Calculated properties

r²SCAN predicts that NdNiSi2 (Cmcm, #63) has a unit cell volume of 274.6 Å³, a number of atoms in the cell of 16 and a volume per atom of 17.16 Å³. HSE06 gives Pb2TiSnO6 (R3m) a unit cell volume (hexagonal axes) of 389.7 Å³ and a number of formula units Z of 3. GFN1-xTB (tight binding) gives NbSi3C4 (P3m1, #156) a cell volume of 95.20 Å³ and a number of atoms in the cell of 8. GGA-PBEsol gives LaAu4In2 (I4/mmm, #139) a volume of the unit cell of 287.7 Å³ and a number of atoms in the cell of 14. r²SCAN gives ordered CdS0.2Se0.6Te0.2 (R3m, #160) a volume of the conventional unit cell (hexagonal axes, 30 atoms) of 702.2 Å³. r²SCAN gives LaSc2Si3 (P4/mmm, #123) a volume of the unit cell of 120.4 Å³, a number of formula units Z of 1 and a volume per atom of 20.07 Å³. r2SCAN+U gives Sr3CrO5 (Pmmm, #47) a unit cell volume of 125.1 Å³, a number of atoms in the cell of 9 and a volume per atom of 13.90 Å³. PET-OMat-S (machine-learned potential) predicts that FeCo3 (Pmmm) has a volume of the unit cell (Z = 1) of 44.30 Å³. GGA-PBE predicts that Ga6Se7 (P21/m, #11) has a volume of the unit cell of 657.8 Å³ and a number of atoms in the cell of 26. B3LYP predicts that CsTlO2 (R-3m, #166) has a unit cell volume (hexagonal axes, 12 atoms) of 227.8 Å³. r2SCAN+rVV10 predicts that Na2MgSe2 (Pbcn, #60) has a cell volume V of 509.0 Å³ and a number of formula units Z of 4. B3LYP predicts that Cs2AgSbCl6 double perovskite has a conventional cell volume of 1329 Å³ and a number of atoms in the cell of 40. r²SCAN predicts that Mg4Bi2N (I4/mmm, #139) has a volume of the unit cell (14 atoms) of 284.9 Å³. PET-OMAD-S (machine-learned potential) predicts that Sr3MgSe4 (Pm-3m, #221) has a unit-cell volume of 222.9 Å³ and a number of atoms in the cell of 8. rev-vdW-DF2 gives AlTe (Fmm2, #42) a conventional cell volume of 508.9 Å³, a number of formula units Z of 8 and a volume per atom of 31.81 Å³. rev-vdW-DF2 gives YThTeBr5 (Pm, #6) a volume of the conventional unit cell (Z = 1) of 241.2 Å³.